Simulation summary

- CoCu2Ni in C2/m: OFR2 (remark: another spin order may be lower) total spin moment 1.87 μB/formula unit
- CePdSb2 in P4/nmm: r2SCAN meta-GGA total spin moment per formula unit 0.00 μB
- B6NbTi2 in R-3m: r2SCAN meta-GGA total magnetic moment 0.00 μB/formula unit
- CoCuFeNiO4 in P2_1/c: r2SCAN+U net magnetic moment 0.00 μB/formula unit
- TiNb2Fe4Al in P4/mmm: GGA-PBEsol (remark: the magnetic order is undecided) magnetic moment 0.00 μB per formula unit
- Al2B4C4Ta3Ti5 in P6_3/mmc: r2SCAN meta-GGA net moment per formula unit 0.00 μB
- RbPt5Ge3 in Cmcm: r2SCAN meta-GGA total spin moment per formula unit 0.00 μB
- LaNi2 in P6/mmm: GGA-PBE magnetic moment per formula unit 0.22 μB
- BiLa4NSn in Cmcm: r2SCAN+rVV10 net magnetic moment 1.32 μB per formula unit
- NaAgGaAlO4 in P3m1: r2SCAN+rVV10 total spin moment per formula unit 0.00 μB
- monoclinic MoO2 in P21/c: AM05 net moment 0.00 μB/formula unit
- YRh4B in P6/mmm: r2SCAN meta-GGA total spin moment 0.00 μB per formula unit